DFT results

Ca3MoO6 in R3 | r²SCAN+U | cell volume (hexagonal axes): 398.1 Å³ | number of formula units Z: 3